Simulation summary

crystal  symmetry  system  functional  remark  enthalpy with the Fd-3m phase taken as zero [meV atom⁻¹]
SiO2  I41/amd  at 1.5 GPa  DFT-LDA  doubtful: it includes the strain energy of another functional's geometry  -9.03